## VCrPt4 (Pmmm)
AM05 results
DOS within ~0.2 eV of EF: 0.860 states/eV per atom
spin polarization near the Fermi level: 16.21 %
largest local spin magnetic moment μ_spin: 1.625 Bohr magnetons

## Sm3ReO7 (Amm2), temperature: 600 K
r²SCAN results
CV per unit volume: 2.84 MJ/(m³ K)

## TaRh5Ga4 (P4/mmm)
r²SCAN results
real part of the dielectric function at 633 nm: 2.6
imaginary part of the dielectric function at 633 nm: 18

## SrCaAu2P2 (Imm2)
MS-B86bl results
enthalpy of formation: -0.9 eV/atom

## Sr2IrPdGa4 (Amm2)
r²SCAN results
remark: metallic, and in good metals electrons carry most of the heat
B/G ratio: 2.23
speed of sound (longitudinal): 3.68 km/s
sound velocity vT (shear mode): 1.95 km/s
average sound velocity: 2.18 km/s
Debye characteristic temperature: 233 K
minimum phonon thermal conductivity: 0.54 W/mK

## Ca2In3Sn3 (Pmmm)
r²SCAN results
volume per atom: 26 A^3/atom

## Cr5Se8 (C2/m)
r²SCAN results
volume per atom: 22 A^3/atom

## YHgPb (P63mc)
MACE-MPA-0 (machine-learned potential) results
remark: doubtful: it relaxed to a cell whose proportions differ from the given one's by over 8%; without LO-TO splitting
highest Γ-point phonon frequency: 128 1/cm